First-principles data

We ran r2SCAN on CoTi₂WN₅ (space group C2/m, monoclinic) and found that its cell volume (Z = 8) is 743.0 Å³.